First-principles data

crystal  space group  theory  computed min. direct gap [eV]
Sr2P2Se6  P21/c  r2SCAN+rVV10  2.57